Calculated properties

According to r2SCAN meta-GGA, Sc₅Sb₃S (P6₃/mcm) has a unit cell volume of 383.2 Å³ and a number of formula units Z of 2. According to GGA-PBEsol, B₂NAs (P-4m2) has a unit cell volume of 37.82 Å³ and a number of atoms in the cell of 4. According to GGA-PBEsol, FeNiZn₄Ag₂ (P4/mmm) has a unit cell volume (8 atoms) of 108.0 Å³. According to SevenNet-0 (machine-learned potential), TlMnF₆ (R-3) has a unit cell volume (hexagonal axes) of 395.9 Å³ and a number of atoms in the cell of 24. According to r2SCAN+rVV10, CaAl4 (I4/mmm) has a unit cell volume (Z = 2) of 209.1 Å³. According to DFT-LDA, Li₉BiSb₂ (Immm) has a unit cell volume of 402.9 Å³ and a number of atoms in the cell of 24. At the HSE06+D3(BJ) level, Bi₂Sb₂S₂Te₃Se (Cm) shows a unit cell volume of 560.8 Å³, a number of formula units Z of 2 and a volume per atom of 28.04 Å³. At the GGA-PBEsol level, CsO (P-62m) shows a unit cell volume of 291.4 Å³, a number of atoms in the cell of 12 and a volume per atom of 24.28 Å³.